- Ga2AuAgSe4 [I-4, #82], Cd-for-Ag substitution (CdAg), 1/5 substitution: PBEsol+D3(BJ) calculated occupied-unoccupied gap 0.000 eV